First-principles data

Formula & Symmetry & Theory & Remark & Result \\
\hline
Np$_{2}$Tl$_{5}$Cl$_{12}$ & P1 & r²SCAN+U & - & shortest Np–Cl bond length 2.54 Å; shortest Tl–Cl bond length 2.92 Å \\
hexagonal technetium(10$\bar{1}$0)/rhombohedral KDyS$_{2}$(10$\bar{1}$4) interface & - & r²SCAN+rVV10 with HSE06 band edges & this method failed a lab check: a barrier's change between two metals on one substrate; 4f levels left out & Schottky barrier Φ$_{n}$ 0.753 eV; Schottky barrier Φ$_{p}$ 2.41 eV \\